{"formula": "CoMn3", "sg": "P4/nmm, tetragonal", "xc": "HSE06 hybrid DFT", "remark": "doubtful: the cell isn't fully relaxed", "unit cell volume [Å³]": 130.0, "number of formula units Z": 2}
{"formula": "SrAl2B2S7", "sg": "R32, rhombohedral", "xc": "GGA-PBEsol", "unit cell volume (hexagonal axes, Z = 3) [Å³]": 946.5}
{"formula": "GeIBr2", "sg": "C2/m, monoclinic", "xc": "HSE06+D3", "unit cell volume [Å³]": 673.3, "number of atoms in the cell": 16}
{"formula": "CaBeOsO5", "sg": "C2/c, monoclinic", "xc": "r2SCAN meta-GGA", "unit cell volume (Z = 4) [Å³]": 355.2}
{"formula": "Sr3IrO5", "sg": "C2/c", "xc": "r2SCAN meta-GGA", "unit cell volume (108 atoms) [Å³]": 1576}
{"formula": "Ba2LuO3F", "sg": "P4/nmm", "xc": "HSEsol", "unit cell volume [Å³]": 244.6, "number of atoms in the cell": 14, "volume per atom [Å³]": 17.47}
{"formula": "ordered Mg0.5Zn0.5O", "sg": "I4_1/amd, tetragonal", "xc": "DFT-LDA", "unit cell volume (16 atoms) [Å³]": 148.1}
{"formula": "titanium trisulfide", "sg": "P2_1/m, monoclinic", "xc": "rev-vdW-DF2", "unit cell volume (8 atoms) [Å³]": 147.2}
{"formula": "CsBaCl3", "sg": "Pnma, orthorhombic", "xc": "r²SCAN+rVV10", "unit cell volume [Å³]": 775.0, "number of atoms in the cell": 20}
{"formula": "ScMnP", "sg": "P6_3mc, hexagonal", "xc": "r2SCAN meta-GGA", "unit cell volume [Å³]": 94.44, "number of atoms in the cell": 6}
{"formula": "V3W5", "sg": "Im-3m, cubic", "xc": "r²SCAN+rVV10", "unit cell volume (Z = 2) [Å³]": 235.6}
{"formula": "Sr6LiMgPd6", "sg": "C2/m", "xc": "HSE06 hybrid DFT", "unit cell volume [Å³]": 734.9, "number of atoms in the cell": 28}
{"formula": "strontium hexafluorogermanate", "sg": "R-3, rhombohedral", "xc": "r2SCAN meta-GGA", "unit cell volume (hexagonal axes) [Å³]": 295.0, "number of atoms in the cell": 24}
{"formula": "HfTaC2", "sg": "Pmmn", "xc": "r²SCAN+SOC", "unit cell volume [Å³]": 93.67, "number of atoms in the cell": 8}
{"formula": "LiAlCr4S8", "sg": "F-43m, cubic", "xc": "GGA-PBE", "unit cell volume (56 atoms) [Å³]": 1012}
{"formula": "GaAl3AsP2Sb", "sg": "Amm2", "xc": "HSE06 hybrid DFT", "unit cell volume [Å³]": 370.4, "number of atoms in the cell": 16, "volume per atom [Å³]": 23.15}
{"formula": "HgAl2SnO6", "sg": "R-3", "xc": "GGA-PBEsol", "unit cell volume (hexagonal axes) [Å³]": 379.3, "number of atoms in the cell": 30, "volume per atom [Å³]": 12.64}
{"formula": "PtAsBr", "sg": "P3m1, trigonal", "xc": "PBE+D3(BJ)", "unit cell volume (3 atoms) [Å³]": 65.86, "volume per atom [Å³]": 21.95}
{"formula": "PtCu2Al", "sg": "I-4m2, tetragonal", "xc": "AM05", "unit cell volume [Å³]": 102.7, "number of atoms in the cell": 8}
{"formula": "Li2SnTeO6", "sg": "Pnn2, orthorhombic", "xc": "r2SCAN meta-GGA", "unit cell volume (20 atoms) [Å³]": 218.6}
{"formula": "Sc4AgAl3", "sg": "Pmmm", "xc": "r2SCAN meta-GGA", "unit cell volume [Å³]": 156.2, "number of formula units Z": 1}
{"formula": "RuNiAl2", "sg": "P4/mmm", "xc": "RPBE", "unit cell volume (4 atoms) [Å³]": 52.46}
{"formula": "CdInPTe", "sg": "R3m, rhombohedral", "xc": "PET-OMat-S (machine-learned potential)", "unit cell volume (hexagonal axes) [Å³]": 371.7, "number of atoms in the cell": 12, "volume per atom [Å³]": 30.98}
{"formula": "CoPdNi3", "sg": "Cm, monoclinic", "xc": "GGA-PBEsol", "unit cell volume [Å³]": 113.8, "number of atoms in the cell": 10}
{"formula": "LiPdGa2", "sg": "Fm-3m, cubic", "xc": "GGA-PBEsol", "unit cell volume (Z = 4) [Å³]": 226.6, "volume per atom [Å³]": 14.16}
{"formula": "C3Cl3N3", "sg": "C2/c, monoclinic", "xc": "SevenNet-0+D3(BJ) (machine-learned potential)", "unit cell volume [Å³]": 625.6, "number of atoms in the cell": 36, "volume per atom [Å³]": 17.38}
{"formula": "HfWRu", "sg": "P4mm, tetragonal", "xc": "r2SCAN meta-GGA", "unit cell volume (Z = 4) [Å³]": 198.6, "volume per atom [Å³]": 16.55}
{"formula": "VTlF3", "sg": "Pm-3m, cubic", "xc": "SevenNet-0 (machine-learned potential)", "unit cell volume (Z = 1) [Å³]": 79.71, "volume per atom [Å³]": 15.94}
{"formula": "Cs2PdS2", "sg": "Immm, orthorhombic", "xc": "r2SCAN meta-GGA", "unit cell volume [Å³]": 294.2, "number of atoms in the cell": 10}
{"formula": "CeCoIrB2C", "sg": "F222, orthorhombic", "xc": "SG4", "unit cell volume [Å³]": 277.3, "number of formula units Z": 4}
{"formula": "Sr7Ag7CuHg(AsO4)8", "sg": "P1, triclinic", "xc": "r²SCANh", "unit cell volume [Å³]": 828.8, "number of atoms in the cell": 56}
{"formula": "LiAg2Cd", "sg": "Fm-3m, cubic", "xc": "GGA-PBE", "unit cell volume [Å³]": 287.7, "number of formula units Z": 4}